Calculated properties

[HSE06] HfSeH2 [R3m, rhombohedral]: volume of the conventional unit cell (hexagonal axes, 12 atoms) = 143.0 Å³, volume per atom = 11.92 Å³
[LDA] antimony(III) fluoride [Fm-3m, cubic]: volume of the conventional unit cell (Z = 4) = 168.2 Å³, volume per atom = 10.52 Å³
[PBE+D3(BJ)] TaMo2S3Se3 [P3m1]: volume of the conventional unit cell = 168.6 Å³, number of atoms in the cell = 9
[PET-OMat-S (machine-learned potential)] Li3SmBi2 intermetallic [P-3m1, trigonal]: volume of the conventional unit cell (Z = 1) = 141.2 Å³, volume per atom = 23.53 Å³
[r²SCAN+rVV10] Cs2US2Cl4 [C2/m, monoclinic]: volume of the conventional unit cell = 555.7 Å³, number of formula units Z = 2
[GGA-PBEsol] LaYO2 [R-3m]: volume of the conventional unit cell (hexagonal axes) = 244.0 Å³, number of atoms in the cell = 12
[r²SCAN] Zr6CN5 [P4/mmm, tetragonal]: volume of the conventional unit cell (Z = 1) = 146.8 Å³
[PET-MAD-S 1.6 (machine-learned potential)] tantalum niobium silicide (Ta2NbSi6) [C222, orthorhombic]: volume of the conventional unit cell (18 atoms) = 257.7 Å³
[PET-OMat-S (machine-learned potential)] strontium telluride (SrTe3) [P4/mbm, tetragonal] (remark: doubtful: the cell's symmetry or starting geometry may have kept it from a lower structure): volume of the conventional unit cell = 265.5 Å³, number of formula units Z = 2
[r²SCAN] Cd4ZnSeTe4 [I-4m2]: volume of the conventional unit cell = 650.8 Å³, number of atoms in the cell = 20
[PET-OMat-S (machine-learned potential)] magnesium gold antimonide (MgAuSb) [P63/mmc, hexagonal]: volume of the conventional unit cell = 142.2 Å³, number of atoms in the cell = 6
[r²SCAN] CaZrGeO5 [P-1, triclinic]: volume of the conventional unit cell = 212.8 Å³, number of atoms in the cell = 16
[GGA-PBEsol] CsCl-type AgLi [Pm-3m]: volume of the conventional unit cell (2 atoms) = 30.06 Å³
[HSE06] barium lanthanum bismuth oxide (Ba2LaBiO6) [C2/m, monoclinic]: volume of the conventional unit cell = 337.4 Å³, number of formula units Z = 2, volume per atom = 16.87 Å³
[GGA-PBEsol] Ru2ZrGa intermetallic [Fm-3m, cubic]: volume of the conventional unit cell (16 atoms) = 241.0 Å³
[HSE12s+SOC] Hf3ZrIr4Sb4 [P-42m]: volume of the conventional unit cell = 253.5 Å³, number of formula units Z = 1